First-principles data

DFT-r2SCAN predicts that hexagonal Tb3WO6(BO3) in P63, No. 173 (at T = 300 K) has a Λ_median of heat-carrying phonons of 27 nm, a median speed of heat-carrying phonons of 2.7 km/s and a median τph (heat carriers) of 8.8 ps.
r2SCAN+rVV10 gives tetragonal Cd3BeTe4 in I-42m, No. 121 (at T = 300 K) a Λ_median of heat-carrying phonons of 110 nm, a median speed of heat-carrying phonons of 1.6 km/s and a median τph (heat carriers) of 60 ps.
r2SCAN+U predicts that rhodochrosite (MnCO3) in R-3c (at 600 K) has a Λ_median of heat-carrying phonons of 6.5 nm, a median speed of heat-carrying phonons of 3.1 km/s and a median τph (heat carriers) of 1.8 ps.
DFT-r2SCAN predicts that orthorhombic Li2PdP2O7 in Imma, No. 74 (at T = 600 K) has a Λ_median of heat-carrying phonons of 13 nm, a median speed of heat-carrying phonons of 2.4 km/s and a median τph (heat carriers) of 4.6 ps.
r2SCAN+rVV10 predicts that triclinic BaP15 in P-1, No. 2 (at T = 300 K) has a Λ_median of heat-carrying phonons of 29 nm, a median speed of heat-carrying phonons of 2.6 km/s and a median τph (heat carriers) of 12 ps.
DFT-r2SCAN gives monoclinic Sr2CrPaS6 in P21/c, No. 14 (at T = 300 K) a Λ_median of heat-carrying phonons of 49 nm, a median speed of heat-carrying phonons of 2.4 km/s and a median τph (heat carriers) of 17 ps.
DFT-r2SCAN gives cubic Laves phase TiCr2 (at T = 600 K) a Λ_median of heat-carrying phonons of 46 nm, a median speed of heat-carrying phonons of 3.6 km/s and a median τph (heat carriers) of 12 ps.
DFT-r2SCAN predicts that BaInIO6 in P312 (at 300 K) has a Λ_median of heat-carrying phonons of 26 nm, a median speed of heat-carrying phonons of 2.2 km/s and a median τph (heat carriers) of 12 ps.
r2SCAN+rVV10 predicts that monoclinic BiInS in C2/m, No. 12 (at T = 300 K) has a Λ_median of heat-carrying phonons of 37 nm, a median speed of heat-carrying phonons of 1.2 km/s and a median τph (heat carriers) of 29 ps.
r2SCAN+U gives rhombohedral La2MgNiO6 in R-3, No. 148 (at T = 600 K) a Λ_median of heat-carrying phonons of 1.2 nm, a median speed of heat-carrying phonons of 2.3 km/s and a median τph (heat carriers) of 0.77 ps.
r2SCAN+rVV10 predicts that orthorhombic ordered BaTe0.8Se0.2 in Immm, No. 71 (at T = 600 K) has a Λ_median of heat-carrying phonons of 13 nm, a median speed of heat-carrying phonons of 1.5 km/s and a median τph (heat carriers) of 7.3 ps.
r2SCAN+U predicts that Bi2MnF12 in P1 (at 300 K) has a Λ_median of heat-carrying phonons of 7.9 nm, a median speed of heat-carrying phonons of 1.7 km/s and a median τph (heat carriers) of 4.0 ps.
r2SCAN+U predicts that triclinic CoCrF6 in P-1, No. 2 (at T = 300 K) has a Λ_median of heat-carrying phonons of 19 nm, a median speed of heat-carrying phonons of 3.4 km/s and a median τph (heat carriers) of 5.3 ps.
DFT-r2SCAN predicts that CNAS (Ca3Al3NbSi2O14) (at T = 300 K) has a Λ_median of heat-carrying phonons of 1.7 nm, a median speed of heat-carrying phonons of 2.1 km/s and a median τph (heat carriers) of 0.89 ps.
DFT-r2SCAN predicts that Na4Ga3Ge3O12Br in P-43n (at 600 K) has a Λ_median of heat-carrying phonons of 31 nm, a median speed of heat-carrying phonons of 2.4 km/s and a median τph (heat carriers) of 9.1 ps.
DFT-r2SCAN predicts that half-Heusler LuPtSb (at T = 600 K) has a Λ_median of heat-carrying phonons of 18 nm, a median speed of heat-carrying phonons of 1.9 km/s and a median τph (heat carriers) of 8.5 ps.